Formula	Symmetry	Method	Conventional cell volume [Å³]	Number of atoms in the cell	Volume per atom [Å³]
LiAlSi2O6	P1	r²SCAN+D4	293.0	20	14.65